formula & symmetry & theory & result \\
\hline
PtNiGeSi & Pmn21 & DFT (LDA) & unit cell volume (Z = 2) 110.9 Å³; volume per atom 13.86 Å³ \\
VWMoRu & F-43m & PET-OMAD-S (machine-learned potential) & unit cell volume (16 atoms) 229.8 Å³ \\
Zr$_{2}$Cu$_{3}$Al & P6$_{3}$/mmc & DFT-r2SCAN & unit cell volume (12 atoms) 188.2 Å³; volume per atom 15.68 Å³ \\
Mn$_{4}$Co$_{8}$Ga$_{3}$Si & R-3m & DFT-PBE & volume of the conventional unit cell (hexagonal axes) 553.4 Å³; number of atoms in the cell 48 \\
rock salt zinc telluride & - & DFT-PBEsol & unit cell volume 181.5 Å³; number of formula units Z 4 \\
ZrTaC$_{2}$ & R-3m & DFT-r2SCAN & volume of the conventional unit cell (hexagonal axes) 143.8 Å³; number of atoms in the cell 12 \\
Sn$_{7}$S$_{5}$SeTe & R3m & DFT (LDA) & unit cell volume (hexagonal axes) 1027 Å³; number of atoms in the cell 42 \\
InGaSTe$_{2}$ & Cc & DFT-PBEsol & unit cell volume (20 atoms) 607.5 Å³; volume per atom 30.37 Å³ \\
BaSrNiVO$_{6}$ & F-43m & AM05 & unit-cell volume (Z = 4) 457.3 Å³ \\
dimanganese phosphide (Mn$_{2}$P) & P6$_{3}$/mmc & HISS & unit cell volume (6 atoms) 64.66 Å³; volume per atom 10.78 Å³ \\
NiPd$_{3}$Zn$_{4}$As$_{4}$ & P-43m & DFT-HSE06 & unit cell volume 201.6 Å³; number of atoms in the cell 12 \\
Hf$_{2}$CTa & Imm2 & MACE-MPA-0 (machine-learned potential) & unit cell volume (8 atoms) 132.3 Å³; volume per atom 16.54 Å³ \\
germanium(IV) selenide (GeSe$_{2}$) & I-42d & DFT-r2SCAN & cell volume V (12 atoms) 337.5 Å³ \\
BaIr2B2 & Fddd & r2SCAN+SOC & unit cell volume 643.1 Å³; number of formula units Z 8 \\
TiCd & P4/nmm & DFT-r2SCAN & cell volume V 74.96 Å³; number of atoms in the cell 4; volume per atom 18.74 Å³ \\
Zn$_{2}$InGa$_{3}$O$_{8}$ & R-3m & MACE-MPA-0 (machine-learned potential) & volume of the conventional unit cell (hexagonal axes) 479.3 Å³; number of formula units Z 3 \\
BiWO$_{4}$ & Cmcm & DFT-r2SCAN & volume of the unit cell (Z = 4) 326.6 Å³ \\
TlTiSnCl$_{6}$ & C2/c & r2SCAN+U+rVV10 & unit cell volume 1045 Å³; number of atoms in the cell 36 \\
LiBaAgS2 & P4/nmm & DFT-HSE06 & cell volume (10 atoms) 215.3 Å³ \\
Cd$_{4}$S$_{2}$SeTe & C2 & PET-MAD-S 1.6+D3(BJ) (machine-learned potential) & cell volume 894.4 Å³; number of formula units Z 4; volume per atom 27.95 Å³ \\
CaPtAu$_{4}$ & P6$_{3}$mc & DFT-r2SCAN & cell volume (12 atoms) 231.2 Å³ \\
MnTiW$_{4}$Se$_{12}$ & P-6 & DFT-r2SCAN & cell volume V (Z = 1) 393.3 Å³ \\
Ti3IrRhIn3 & P-6 & BEEF-vdW & volume of the unit cell (8 atoms) 145.2 Å³ \\
Cu$_{2}$Bi & P6$_{3}$/mmc & MS-PBEl & unit cell volume (Z = 2) 105.1 Å³; volume per atom 17.51 Å³ \\
Na$_{6}$Cr$_{2}$O$_{7}$ & Pc & PBE+U & conventional cell volume (Z = 2) 442.8 Å³; volume per atom 14.76 Å³ \\
barium dihydride (BaH$_{2}$) & P4$_{2}$/mnm & DFT-PBE & conventional cell volume (Z = 2) 151.5 Å³ \\
rock salt strontia & Fm-3m & r2SCAN+rVV10 & cell volume V 136.8 Å³; number of formula units Z 4 \\
ZrTiSi$_{4}$ & Pmma & DFT-PBEsol & volume of the conventional unit cell 181.4 Å³; number of formula units Z 2; volume per atom 15.12 Å³ \\
PbZr$_{2}$O$_{2}$ & I4/mmm & DFT-r2SCAN & cell volume V 163.1 Å³; number of atoms in the cell 10; volume per atom 16.31 Å³ \\
Ba$_{3}$LaTa$_{3}$O$_{12}$ & R3m & DFT-r2SCAN & cell volume (hexagonal axes) 792.9 Å³; number of atoms in the cell 57 \\
Ba$_{7}$B$_{4}$Se$_{13}$ & C2/c & r2SCAN+rVV10 & conventional cell volume 2759 Å³; number of atoms in the cell 96 \\
Pt$_{2}$In & P6$_{3}$/mmc & PET-OMat-S (machine-learned potential) & volume of the unit cell 104.0 Å³; number of atoms in the cell 6 \\